Calculated properties

## YRh2 (space group Fd-3m)
r²SCAN results
density of states within about 0.2 eV of the Fermi energy: 0.517 states/eV per atom

## HfNbSi (space group P3m1), at the lattice parameters of HfMoSi
PBEsol results
density of states within about 0.2 eV of the Fermi energy: 0.582 states/eV per atom
mean Fermi speed: 4.738 10⁵ m/s
direction-averaged ω_p: 4.731 eV
ħω_p,ab: 5.056 eV
ω_p ∥ c: 4.003 eV
directionally averaged resistivity–mean free path product: 11.69 10⁻¹⁶ Ω m²

## SbGaP2 (space group R3m)
LDA results
density of states within about 0.2 eV of the Fermi energy: 0.161 states/eV per atom
mean Fermi speed: 4.780 10⁵ m/s

## VWCS (space group R3m)
LAK results
density of states within about 0.2 eV of the Fermi energy: 0.762 states/eV per atom
mean Fermi speed: 3.040 10⁵ m/s